With HISS+SOC, we obtain for ordered GaP₀.₂As₀.₈ [Imm2, orthorhombic] a unit cell volume of 438.2 Å³ and a number of atoms in the cell of 20. Calculations on Li8VO6 [R-3] with GGA-PBE yield a cell volume V (hexagonal axes, Z = 3) of 373.6 Å³. Calculations on Ba8CoFe3S16 [Pm] with r²SCAN+rVV10 yield a cell volume V of 708.7 Å³ and a number of atoms in the cell of 28. With HSE06 hybrid DFT, we obtain for Ta₂Al [I4/mmm, tetragonal] a unit cell volume of 104.1 Å³ and a number of atoms in the cell of 6. With r2SCAN meta-GGA, we obtain for WMo2Cr [P4/mmm] a unit cell volume of 58.89 Å³ and a number of atoms in the cell of 4. With r2SCAN meta-GGA, we obtain for Y₂InSe [Cmcm, orthorhombic] a conventional cell volume (Z = 4) of 416.8 Å³ and a volume per atom of 26.05 Å³. Calculations on CuIn5Se8 [P-42m] with r2SCAN meta-GGA yield a cell volume V of 394.9 Å³, a number of formula units Z of 1 and a volume per atom of 28.21 Å³. With PET-OMat-S (machine-learned potential), we obtain for Hf₂MnCo₃ [R-3m, rhombohedral] a conventional cell volume (hexagonal axes, 18 atoms) of 247.0 Å³. Calculations on CoP₂O₆ (cobalt(II) metaphosphate) [P4₂/mnm, tetragonal] with MACE-MPA-0 (machine-learned potential) yield a unit cell volume of 155.3 Å³, a number of formula units Z of 2 and a volume per atom of 8.629 Å³. Calculations on Ti₂V₃Mn [R-3m, rhombohedral] with r2SCAN meta-GGA yield a cell volume V (hexagonal axes) of 254.6 Å³ and a number of atoms in the cell of 18. With r2SCAN meta-GGA, we obtain for Gd2GaSn [Amm2] a conventional cell volume of 211.2 Å³ and a number of formula units Z of 2. With GGA-PBEsol, we obtain for YTaAs [I4/mmm, tetragonal] a unit-cell volume of 238.3 Å³ and a number of atoms in the cell of 12. Calculations on KB3O5 [Pmc21] with HSE06 hybrid DFT yield a volume of the conventional unit cell (Z = 2) of 284.6 Å³ and a volume per atom of 15.81 Å³. Calculations on TlLaO₂ [P-3m1, trigonal] with r²SCAN+rVV10 yield a unit cell volume of 152.9 Å³ and a number of atoms in the cell of 8. With r2SCAN meta-GGA, we obtain for MgSbSe₂I [C2/m, monoclinic] a unit cell volume of 568.2 Å³ and a number of formula units Z of 4. With r2SCAN meta-GGA, we obtain for PbZn₂F₆ [P-31m, trigonal] a cell volume V of 129.6 Å³ and a number of formula units Z of 1. Calculations on DyCrB₄ [Pbam, orthorhombic] with GGA-PBEsol yield a volume of the conventional unit cell (Z = 4) of 228.2 Å³. With GGA-PBEsol, we obtain for Zr₄VB₃N₂ [R-3m, rhombohedral] a cell volume V (hexagonal axes, Z = 3) of 369.0 Å³ and a volume per atom of 12.30 Å³. With r2SCAN meta-GGA, we obtain for BaTiB₂O₆ [Cm, monoclinic] a cell volume V of 259.6 Å³ and a number of atoms in the cell of 20. Calculations on CrTiC2 [R-3m] with SevenNet-0 (machine-learned potential) yield a volume of the unit cell (hexagonal axes) of 109.9 Å³ and a number of formula units Z of 3. Calculations on TiZnGa [P6₃/mmc, hexagonal] with GGA-PBEsol yield a conventional cell volume of 88.81 Å³ and a number of atoms in the cell of 6. Calculations on FrGeCl₃ [Cmc2₁, orthorhombic] with r²SCAN+rVV10 yield a conventional cell volume (Z = 4) of 629.0 Å³. With r²SCAN0, we obtain for RbAuCl₄ (rubidium tetrachloroaurate(III)) [C2/c, monoclinic] a volume of the conventional unit cell of 713.5 Å³, a number of formula units Z of 4 and a volume per atom of 29.73 Å³. With r²SCAN+rVV10, we obtain for Ni₅PbAs [P4/mmm, tetragonal] a volume of the conventional unit cell (Z = 1) of 91.60 Å³.